crystal, space group, case, functional, remark, result
HfFeGe, "P-62m, no. 189", -, r²SCAN, -, root-mean-square Fermi velocity 2.69 10⁵ m/s; plasma frequency along a 1.97 eV; plasma frequency along b 1.97 eV; plasma frequency along c 2.80 eV
TiNb2V(110) slab, "F-43m, no. 216", 4.5-Å-thick slab, PBEsol+SOC, doubtful, work function 4.43 eV
La2ScNi9, "R-3m, no. 166", -, r²SCAN, -, plasma frequency 2.21 eV; rms Fermi velocity 2.21 ×10⁵ m/s; resistivity times mean free path 24.6 ×10⁻¹⁶ Ω m²; lowest plasma frequency 1.78 eV; highest plasma frequency 2.39 eV; resistivity times mean free path along best axis 21.3 ×10⁻¹⁶ Ω m²
NiRhSe4, "P2/m, no. 10", -, r2SCAN+rVV10, "metallic, and in good metals electrons carry most of the heat", bulk over shear modulus 2.56; longitudinal sound speed 3.78 km/s; transverse sound speed 1.91 km/s; mean sound speed 2.14 km/s; Debye temperature 240 K; minimum lattice thermal conductivity 0.60 W/(m K)
MgGeTeO6, P-31c, at 300 K, r²SCAN, -, median speed (heat carriers along the best direction) 3.1 km/s; median lifetime (heat carriers along the best direction) 10 ps
Ce3NdY2N6, "C2/m, no. 12", -, HSE, 4f moments left out, sizes of the largest moments within atomic spheres (Ce) 0.82 μB
BaPdGa, "P-6m2, no. 187", -, GGA-PBEsol, -, lowest optical phonon at the zone centre (negative if imaginary) 73.45 cm⁻¹; resistivity from phonons at 300 K (in the basal plane) 31.84 μΩ cm; resistivity from phonons at 300 K (along c) 51.37 μΩ cm; electron-phonon coupling constant λ 0.623; electrons' mean free path at 300 K 4.589 nm
Cs4TlCe3Se8, "R-3m, no. 166", -, r2SCAN+rVV10, -, magnetisation 0.048 T; spin polarisation at Fermi level 83 %